First-principles data

PBEsol predicts that InCuGa₂Te₄ in I4̄2m has a volume of the unit cell (Z = 2) of 490.2 Å³ and a volume per atom of 30.64 Å³. MACE-MPA-0 (machine-learned potential) predicts that SrCu₂O₂ in I4₁/amd has a volume of the unit cell (Z = 4) of 301.5 Å³. HSE06 gives zincblende BeTe a volume of the unit cell (Z = 4) of 178.9 Å³. optB88-vdW predicts that LiBaB₉O₁₅ in R3̄c has a volume of the unit cell (hexagonal axes) of 1800 Å³, a number of atoms in the cell of 156 and a volume per atom of 11.54 Å³. PBE predicts that LuScMn₂O₆ in P3̄m1 has a volume of the unit cell (Z = 1) of 118.7 Å³. PBEsol gives Ca6As2Cl3Br3 in P-4m2 a volume of the unit cell of 385.9 Å³ and a number of formula units Z of 1. r2SCAN predicts that GdCmZr2O7 in Imma has a volume of the unit cell (44 atoms) of 599.7 Å³ and a volume per atom of 13.63 Å³. WC predicts that SrSnO₃ in Imma has a volume of the unit cell (Z = 4) of 270.5 Å³. PET-MAD-S 1.6 (machine-learned potential) gives zinc-blende ZnSe in F-43m a volume of the unit cell of 181.8 Å³ and a number of atoms in the cell of 8. r2SCAN gives PdSnSe₂ in R3̄m a volume of the unit cell (hexagonal axes, Z = 3) of 256.1 Å³. Stillinger-Weber (force field) gives ZnHgS₂ in Pmn2₁ a volume of the unit cell of 197.0 Å³ and a number of formula units Z of 2. PET-OMAD-S (machine-learned potential) predicts that HfZr₃C₄ in Pm3̄m has a volume of the unit cell (8 atoms) of 100.8 Å³ and a volume per atom of 12.61 Å³. r2SCAN gives Th₂BeSi in Amm2 a volume of the unit cell of 184.2 Å³ and a number of formula units Z of 2. r2SCAN+rVV10 gives BaCdS₂ in Pnma a volume of the unit cell (16 atoms) of 421.0 Å³ and a volume per atom of 26.31 Å³. HSE06 gives Sr6ZrO8 in Fm-3m a volume of the unit cell of 1045 Å³ and a number of atoms in the cell of 60. PBEsol gives Ru2Ni9As in P4/mmm a volume of the unit cell of 133.6 Å³ and a number of formula units Z of 1.